Simulation summary

formula & space group & system & theory & result \\
\hline
PbFeP2O7 & P2_1/c & - & r²SCAN+U & mean Bader basin volume (Pb) 21.0 Å³; mean Bader basin volume (Fe) 10.9 Å³; mean Bader basin volume (P) 2.8 Å³; mean Bader basin volume (O) 15.2 Å³ \\
Sr6SnO8 & Fm-3m & oxygen self-interstitial & r²SCAN with HSE06 band edges & unpaired electrons (charge +1) 1; unpaired electrons (charge 0) 0.00; unpaired electrons (charge -1) 1; unpaired electrons (charge -2) 0.00 \\